DFT results

At the r²SCAN+U level, Fr₂NaCeI₆ (Fm3̄m) shows a mean Bader basin volume (Fr) of 51.3 Å³, a mean Bader basin volume (Na) of 9.8 Å³, a mean Bader basin volume (Ce) of 21.9 Å³ and a mean Bader basin volume (I) of 57.7 Å³.

According to GGA-PBEsol, SbRuF₆ (R3̄) has a density of states within about 0.2 eV of the Fermi level of 0.874 states/eV per atom, a spin polarisation near the Fermi level of -99.67 %, a shear modulus (Hill average) of 16.25 GPa, a Young's modulus (Hill average) of 36.33 GPa, an elastic constant C11 of 31.78 GPa and an elastic constant C12 of -5.58 GPa.

At the r²SCAN + spin-orbit coupling level, TlHgBrF₂ (P2₁/m) shows a valence spin splitting of 0.00 meV, a valence spin splitting coefficient α of 0.00 eV Å, a conduction spin splitting of 0.00 meV and a conduction spin splitting coefficient α of 0.00 eV Å.

At the r²SCAN+U level, a neutral vacant Ni site (Va_Ni) in MgNiO₂ (P4/mmm) (nickel-rich environment) shows a defect formation energy of 3.69 eV.

At the G₀W₀@r²SCAN (with r²SCAN's spin-orbit coupling added) level, Pb₄SiS₅ (P1) shows a calculated least direct gap by G0W0 with spin-orbit coupling of 1.50 eV and a calculated excess of the least direct gap over the band gap by G0W0 with spin-orbit coupling of 0.29 eV.

At the GGA-PBEsol level, ordered Ca₂SnSe₂.₅S₀.₅ (C2) shows a calculated band gap of 1.22 eV.

According to PBEsol+DMFT, TiInSn (Cmcm) has a largest lasting moment of a d shell in the paramagnet of 0.235 μB, a largest instantaneous moment of a d shell of 1.695 μB and a mass enhancement of the quasiparticles of 1.228.

According to r²SCAN, ZrCuP₂ (P4/nmm) has a nearest neighbours (Cu–P) of 2.41 Å, a nearest neighbours (P–P) of 2.54 Å and a nearest neighbours (Zr–P) of 2.71 Å.

At the r²SCAN level, CrOBr₂ (Immm) shows a mean field temperature of 673 K and a Curie Weiss temperature of 673 K.

According to r²SCAN, NbNiRuZn (F4̄3m) has a net moment of 0.18 μB per atom.

According to r²SCAN, YScS3 (Pnma) (at 300 K) has a frequency below which heat is carried in 100 nm grains (50%) of 85 cm-1 and a frequency below which heat is carried in 100 nm grains (90%) of 230 cm-1.

At the r²SCAN+rVV10 with HSE06 band edges level, monolayer MoTe₂ stacked on monolayer WTe₂ shows an electron barrier from the lower sheet into the upper of -0.0909 eV.

At the r²SCAN level, Mg2Cd4SeTe5 (P3m1) shows a lowest optical phonon at the zone centre (negative if imaginary) of 19.54 cm⁻¹, a mean lattice thermal conductivity at 300 K of 4.029 W/(m K), a lattice thermal conductivity across the c axis at 300 K of 4.516 W/(m K) and a mean lattice thermal conductivity at 300 K with a single isotope of each element of 4.105 W/(m K).

According to r²SCAN, AmVS₃ (Pnma) has a states at Fermi level with spin-orbit coupling of 0.88 per eV per atom.

At the r²SCAN+rVV10 with HSE06 band edges level, Sn on the S site (Sn_S) in Pt₂SnS₆ (C2/m) (Wyckoff position 4i (0.32, 0, 0.42)) (remark: further charges may be stable) shows a transition level above valence band (+1/0) of 0.66 eV, a transition level below conduction band (+1/0) of 1.27 eV, a transition level above valence band (0/-1) of 1.15 eV and a transition level below conduction band (0/-1) of 0.78 eV.

According to r²SCAN, La2Au6Ga (P-3m1) has an electrons per atom (filled shells, Ga 4s) of 1.3, a band centre from the Fermi level (filled shells, Ga 4s) of -6.84 eV, an electrons per atom (filled shells, Ga 4p) of 2.5 and a band centre from the Fermi level (filled shells, Ga 4p) of -3.38 eV.

According to r²SCAN, Sc₅AgIn₄ (P4/mmm) has a log moment slope with log volume of 0.23 and a hydrostatic bulk modulus of 73.2 GPa.

At the GGA-PBEsol level, ordered In₀.₅Ga₀.₅Bi (I4̄2d) (remark: metallic, and in good metals electrons carry most of the heat; the lattice part leaves out scattering by electrons, so may be too high) shows a lowest optical phonon at the zone centre (negative if imaginary) of 22.60 cm⁻¹, a mean lattice thermal conductivity at 300 K of 5.649 W/(m K), a lattice thermal conductivity across the c axis at 300 K of 5.930 W/(m K), a lattice thermal conductivity along the c axis at 300 K of 5.085 W/(m K) and a mean lattice thermal conductivity at 300 K with a single isotope of each element of 5.654 W/(m K).

According to r²SCAN, AsP₂O₇ (P1) has a nearest neighbours (P–O) of 1.46 Å and a nearest neighbours (As–O) of 1.78 Å.

At the r²SCAN+DMFT at 600 K with a fixed double counting level, LaCr₂Si₂ (I4/mmm) (double counting: fixed, bands: r2scan, kelvin: 600) shows a magnetic ions' share of the states at the poorer edge of the gap by DMFT, taken as 0 if there is no gap or a wide band sets it of 0.00 %.

At the r²SCAN level, a neutral Ta vacancy in Ti3TaC4 (Cmmm) (Ta-rich) shows a unrelaxed formation energy of 8.34 eV and a change of net moment of 0.0 μB.

According to r²SCAN+rVV10, Na3I2Br (Immm) has an electron density of states mass of 0.30 m_e, an effective density of conduction states at 300 K of 4.1e+18 per cm³, a distance to the next conduction band of 1.76 eV, a hole mass of 1.3 m_e, a hole density of states mass of 3.1 m_e and an effective density of valence states at 300 K of 1.4e+20 per cm³.

At the r²SCAN level, Sc₂CuB₆ (Pbam) shows a colour CIELAB (L*) of 72, a colour CIELAB (a*) of 0.00, a colour CIELAB (b*) of 4 and a colour CIELAB (C*) of 4.

According to r²SCAN, Sr₉In₃N₂ (P3̄m1) has a log moment slope with log volume of 0.09 and a hydrostatic bulk modulus of 29.3 GPa.

At the r²SCAN level, Pd₄Au₃Sb (I4/mmm) shows a permittivity at 633 nm (ε1) of -5.0 and a permittivity at 633 nm (ε2) of 18.

At the r²SCAN+rVV10 level, P-3m1 MgI2(0001) on R-3c Al2O3(0001) shows a work of separation of 0.329 J/m², a shortest distance across of 2.90 Å and an interface dipole of -0.356 eV.

At the r²SCAN+rVV10 shifted to the HSE06 gap level, Tl4ScCl7 (C2/m) shows a refractive index at long wavelengths of 2.00, an electronic permittivity of 4.00, a refractive index at 589 nm of 2.07, a birefringence at long wavelengths of 0.080, a birefringence at 589 nm of 0.096 and a Abbe number of 21.

According to r²SCAN+U and HSE06, BaSr2Mn2Si4O14 (C2) has a largest shear thickness coupling k2 of 12.7 %, a largest clamped film e31f of 0.94 C/m² and a largest harvesting figure of 10.6 GPa.

At the r²SCAN level, Ho2HgO4 (C2/m) shows an energy of formation of -2.95 eV per atom.

According to r²SCAN+U and HSE06, Sr₃CoIrO₆ (C2/c) has an electronic permittivity of 4.40, an ionic permittivity of 8.12, a refractive index of 2.10, a birefringence of 0.248, a reflectance below the gap of 0.126 and an electronic polarisability of 18.9 Å³ per formula unit.

At the r²SCAN level, Zr4MnCu (P4/mcc) shows a shear modulus of 11 GPa and a Young's modulus of 31 GPa.

According to HSE, Y₂SnSe₄ (1 0 0) (C2/m) (outermost layer half a plane of Sn, subsurface Se, from the bulk band edges) has a surface electron affinity of 3.47 eV.